First-principles data

With GGA-PBE, we obtain for β-Y2Si2O7 (space group C2/m) a calculated smallest valence-to-conduction band gap at the same k-point of 4.973 eV.
Calculations on the (001) surface of AlTaO4 (space group C2/m) (12.3 Å film) with GGA-PBEsol yield a calculated smallest valence-to-conduction band gap at the same k-point of 3.952 eV.